Simulation summary

* ZrSnPtS6 (P3m1, no. 156): r2SCAN+rVV10+SOC conventional cell volume (9 atoms) 193.3 Å³
* Zn7S6Se (R3m, no. 160): GGA-PBEsol unit cell volume (hexagonal axes, 42 atoms) 825.1 Å³
* Ag2Au2In (C2/m, no. 12): r²SCAN cell volume V (20 atoms) 363.0 Å³
* Zr4AsN3 (P63/mmc, no. 194): r²SCAN cell volume (Z = 2) 221.8 Å³
* Gd2Ni8SiGe (Immm): HISS (remark: doubtful) conventional cell volume (24 atoms) 341.5 Å³
* MgGa2Se4 (I-42m, no. 121): GGA-PBEsol volume of the unit cell 345.2 Å³, number of atoms in the cell 14, volume per atom 24.66 Å³
* CdZn3S4 (P3m1, no. 156): WC cell volume 163.2 Å³, number of formula units Z 1, volume per atom 20.40 Å³
* Ge2IrO6 (P-3m1, no. 164): r²SCAN unit cell volume (9 atoms) 104.5 Å³, volume per atom 11.61 Å³
* TaRh2B4 (Immm): r2SCAN-L cell volume V (14 atoms) 134.0 Å³, volume per atom 9.568 Å³
* Al: PBE+D3(BJ) conventional cell volume (4 atoms) 63.37 Å³
* K2AgIn3Se6 (C2/c, no. 15): rVV10 unit-cell volume (Z = 8) 2992 Å³, volume per atom 31.17 Å³
* Sc4AlN5 (R-3m, no. 166): BLYP unit-cell volume (hexagonal axes, 30 atoms) 337.8 Å³, volume per atom 11.26 Å³
* La3YAg4Te8 (P1, no. 1): MACE-MPA-0+D3(BJ) (machine-learned potential) unit cell volume 489.1 Å³, number of formula units Z 1
* Ge3C (R-3m, no. 166): r²SCAN volume of the conventional unit cell (hexagonal axes, 24 atoms) 421.2 Å³
* Li2AlGaSe4 (I-4, no. 82): GGA-PBEsol unit-cell volume 367.9 Å³, number of formula units Z 2
* In7Si2 (C2/m, no. 12): r²SCAN volume of the conventional unit cell 1856 Å³, number of atoms in the cell 72, volume per atom 25.78 Å³
* AlMoO4F (C2/c): HSE unit cell volume 390.3 Å³, number of atoms in the cell 28
* altaite (PbTe): GGA-PBEsol cell volume (Z = 4) 265.8 Å³, volume per atom 33.22 Å³
* LaScNi2 (Amm2): r²SCAN conventional cell volume 154.8 Å³, number of formula units Z 2, volume per atom 19.35 Å³
* Ru5Rh (Pmm2, no. 25): MACE-MPA-0 (machine-learned potential) unit cell volume 166.6 Å³, number of atoms in the cell 12
* Cd4MnPd5 (P4/mmm): SevenNet-l3i5 (machine-learned potential) (remark: not the ground state) cell volume V (Z = 1) 171.8 Å³, volume per atom 17.18 Å³
* MnReGa2Si2 (Imma): PET-OMat-S (machine-learned potential) cell volume 319.8 Å³, number of atoms in the cell 24
* Y3AlN4 (Pm-3m): SevenNet-l3i5 (machine-learned potential) unit cell volume 110.3 Å³, number of formula units Z 1, volume per atom 13.79 Å³
* K2CdSnS4 (I-4, no. 82): r²SCAN cell volume 461.6 Å³, number of atoms in the cell 16, volume per atom 28.85 Å³
* Ga2SeS (P-6m2, no. 187): PBE+D4 volume of the unit cell (8 atoms) 182.4 Å³, volume per atom 22.80 Å³
* RbAlO2 (Fd-3m, no. 227): PET-MAD-S 1.6 (machine-learned potential) conventional cell volume (32 atoms) 515.6 Å³
* NbW5Mo2 (I4/mmm, no. 139): WC volume of the conventional unit cell 255.3 Å³, number of atoms in the cell 16
* rock-salt RbH (Fm-3m): PET-OMat-S (machine-learned potential) volume of the unit cell (8 atoms) 221.6 Å³, volume per atom 27.70 Å³
* cotunnite-type BaH2: MS2 unit cell volume (12 atoms) 220.3 Å³, volume per atom 18.36 Å³
* CdZn2O3 (I-4m2, no. 119): GGA-PBE unit cell volume 165.6 Å³, number of atoms in the cell 12
* MoRu (P4/nmm, no. 129): r²SCAN unit cell volume 59.84 Å³, number of formula units Z 2
* Nb: r²SCAN cell volume (2 atoms) 36.09 Å³